First-principles data

Calculations on the KCo2P2(001) surface [No. 139] with RPBE yield a RPBE E_ads(N2, molecular) of -0.14 eV.